Simulation summary

* B20 cobalt monosilicide (CoSi) (space group P2_13, cubic), double counting: fixed, bands: r2scan, kelvin: 600: r2SCAN+DMFT at 600 K with a fixed double counting magnetic-ion contribution to the states at the poorer edge of the DMFT gap (0 if there is no gap or a wide band sets it) 0.00 %, electronic heat capacity coefficient by DMFT 1.0 mJ/(mol K²); vs measured: CoSi (P213): Sommerfeld coefficient 1.3 mJ/(mol K²)
* HfZrNi4 (space group F-43m): r²SCAN formation energy relative to the convex hull 65 meV atom⁻¹, E_coh 5.53 eV atom⁻¹, density of states at the Fermi level 0.77 per eV per atom, bare Sommerfeld coefficient 10.98 mJ/(mol K²), crystal density 10.25 g/cm^3, heat of formation with spin-orbit effects included -0.424 eV atom⁻¹
* YRhBi (space group P-62m, hexagonal): r²SCAN formation energy relative to the convex hull 26 meV atom⁻¹, E_coh 4.77 eV atom⁻¹, density of states at the Fermi level 0.51 per eV per atom, bare Sommerfeld coefficient 3.60 mJ/(mol K²), crystal density 9.97 g/cm^3, heat of formation with spin-orbit effects included -0.788 eV atom⁻¹
* Co3PdNi (space group R3m, rhombohedral): PBEsol+DMFT linear specific heat coefficient γ 72.65 mJ/(mol K²)
* SrPd3Al2 (space group P6/mmm, hexagonal): r²SCAN formation energy relative to the convex hull 0.0 meV atom⁻¹, E_coh 4.40 eV atom⁻¹, density of states at the Fermi level 0.22 per eV per atom, bare Sommerfeld coefficient 3.12 mJ/(mol K²), crystal density 6.91 g/cm^3
* TiFeP (space group P-62m, hexagonal): PBEsol+DMFT linear specific heat coefficient γ 9.873 mJ/(mol K²)
* Mn6AlGe (space group P4/mmm, tetragonal): r²SCAN formation energy relative to the convex hull 27 meV atom⁻¹, E_coh 3.50 eV atom⁻¹, density of states at the Fermi level 0.48 per eV per atom, bare Sommerfeld coefficient 9.04 mJ/(mol K²), crystal density 6.56 g/cm^3
* Sc6Ru5As (space group Immm, orthorhombic): r²SCAN formation energy relative to the convex hull 35 meV atom⁻¹, E_coh 5.57 eV atom⁻¹, density of states at the Fermi level 0.32 per eV per atom, bare Sommerfeld coefficient 8.9 mJ/(mol K²), crystal density 7.07 g/cm^3